First-principles data

r²SCAN predicts that orthorhombic Bi$_2$Al$_4$O$_9$ (Pbam) has a thermal pressure at 300 K (a) of 1.2 MPa/K, a thermal pressure at 300 K (b) of 1.9 MPa/K and a thermal pressure at 300 K (c) of 1.8 MPa/K. r²SCAN predicts that trigonal diiron silicide (P$\bar{3}$m1) has a thermal pressure at 300 K (a) of 7.3 MPa/K, a thermal pressure at 300 K (b) of 7.3 MPa/K and a thermal pressure at 300 K (c) of 7.6 MPa/K. r2SCAN+rVV10 predicts that chalcopyrite ZnSnAs2 (I-42d) has a thermal pressure at 300 K (a) of 1.3 MPa/K, a thermal pressure at 300 K (b) of 1.3 MPa/K and a thermal pressure at 300 K (c) of 1.2 MPa/K. r²SCAN predicts that orthorhombic Mg$_3$CdO$_4$ (Pmn2$_1$) has a thermal pressure at 300 K (a) of 2.0 MPa/K, a thermal pressure at 300 K (b) of 1.9 MPa/K and a thermal pressure at 300 K (c) of 1.4 MPa/K. r²SCAN gives wurtzite indium nitride (P6$_3$mc) a thermal pressure at 300 K (a) of 1.6 MPa/K, a thermal pressure at 300 K (b) of 1.6 MPa/K and a thermal pressure at 300 K (c) of 1.5 MPa/K. r²SCAN gives chalcopyrite zinc germanium arsenide (I$\bar{4}$2d) a thermal pressure at 300 K (a) of 1.5 MPa/K, a thermal pressure at 300 K (b) of 1.5 MPa/K and a thermal pressure at 300 K (c) of 1.4 MPa/K. r²SCAN predicts that orthorhombic Sc$_5$Pd$_4$Si$_6$ (Immm) has a thermal pressure at 300 K (a) of 3.9 MPa/K, a thermal pressure at 300 K (b) of 4.0 MPa/K and a thermal pressure at 300 K (c) of 3.9 MPa/K.